According to r²SCAN, MoSe₆Ti₃ [R-3] (remark: another spin order may be lower) has a magnetic moment per formula unit of 2.73 μB.
According to r²SCAN, CsGe₃Sn₂ [C2/m] has a net magnetic moment of 0.00 μB/formula unit.
At the r²SCAN+U level, O₉V₅ [P1] shows a magnetic moment per formula unit of 7.0 μB.
According to DFT-LDA, Cr₃Pt₅ [Cmmm] has a net magnetic moment of 8.15 μB/formula unit.
At the PBE+U level, Ca₂Co₂O₆Sr [I4/mmm] shows a total magnetic moment of 0.00 μB/formula unit.
According to r²SCAN+rVV10, C₇H₅CuN₅O₃ [P-1] has a magnetic moment of 0.00 μB per formula unit.
According to r²SCAN, FeKMo₂O₈ [P-3m1] (remark: other calculations of this phase find no net moment) has a M_tot per f.u. of 5.00 Bohr magnetons.
According to r²SCAN, Hf₅MnRh₄ [P4/mmm] has a total magnetic moment of 0.00 μB per formula unit.
At the LAK level, CrCo2PdN [P4/mmm] (remark: another spin order may be lower) shows a total spin moment per formula unit of 7.29 μB.
According to r²SCAN+rVV10, Ba₃Pt₂ [R-3] has a total spin moment of 0.00 μB/formula unit.
According to r²SCAN, CaFeLi₃N₃ [R-3] has a magnetic moment of 3.00 μB/formula unit.
According to GGA-PBE, Rb2Sn2O3 [I213] has a total magnetization of 0.00 μB per formula unit.
At the r²SCAN level, BKSe₃Tl₂ [P2₁/m] shows a total magnetic moment of 0.00 μB per formula unit.
At the r²SCAN+rVV10 level, MgZn₃ [P6₃/mmc] shows a net magnetic moment of 0.00 μB per formula unit.
According to r²SCAN, Ta3Nb2CrN6 [P3] (remark: another spin order may be lower) has a magnetic moment of 1.36 μB per formula unit.
According to LDA (VWN), CrSiTe3 [R-3] has a magnetic moment of 3.0 μB per formula unit.
According to AM05, FeNiF6 [R-3] (remark: other calculations of this phase find no net moment) has a magnetic moment per formula unit of 5.87 μB.
At the GGA-PBEsol level, NiC4N2H8O4 [C2/m] (remark: other calculations of this phase find no net moment) shows a magnetic moment of 2.00 μB per formula unit.
According to r²SCAN, O₆ReSb [P4/mmm] has a total magnetic moment of 0.00 μB/formula unit.
At the r²SCAN level, Au₃Cd [Pm-3m] shows a magnetic moment of 0.00 μB/formula unit.
According to GGA-PBEsol, KUCuS3 [Cmcm] has a M_tot per f.u. of 2.00 Bohr magnetons.
At the GGA-PBE level, In₃Ni₆Tl [P6₃/mmc] shows a magnetic moment per formula unit of 0.00 μB.
At the r²SCAN level, RuSe₂ [Pnnm] shows a net moment of 0.00 μB/formula unit.
According to r²SCAN, CrNiPt₂ [I-4m2] (remark: another spin order may be lower) has a magnetic moment of 0.64 μB per formula unit.